Calculated properties

At the LAK level, half-Heusler MgCuSb (F-43m) (+3% biaxial strain in the (001) plane) shows a density of electronic states g(E) within roughly 0.2 eV on either side of the Fermi level of 0.130 states/eV per atom, a strain-induced change in total energy of 10.70 meV per atom and a mean biaxial stress (tension positive) of 2.936 GPa.